DFT results

Crystal, Space group, Method, Remark, Net magnetic moment [μB per formula unit]
AlYTe2Cl2, "P2/c, monoclinic", r²SCAN, -, 0.00
LiIO4, "Pnc2, orthorhombic", r²SCAN, -, 0.00
SbTe, "P-3m1, trigonal", r2SCAN+rVV10, -, 0.00
Al2Fe6N, "P4/mmm, tetragonal", r²SCAN, another spin order may be lower, 12.89
AuNaSeS, "Cm, monoclinic", HSE, -, 0.00
WZrHfC3, "P6_3mc, hexagonal", r²SCAN, -, 0.00
KFeSiO4, Pna21, r²SCAN, -, 0.00
Rb2CdI4, Fd-3m, r2SCAN+rVV10, -, 0.00
L10 PdFe, "P4/mmm, tetragonal", r²SCAN, -, 3.49
In2B3Se3, P-1, r²SCAN, -, 0.00
RuPb2CaO6, "R-3, rhombohedral", r²SCAN, -, 2.0
HfLu2CaO4F4, "I-4, tetragonal", r²SCAN, -, 0.00
BaTiSi2O7, P4/mbm, r²SCAN, -, 0.00
V4Ti2As3N3, "C2/c, monoclinic", r²SCAN, -, 0.00
VPtSe4, P-3m1, LDA, another spin order may be lower, 1.21
CaNF, P-1, r²SCAN, -, 0.00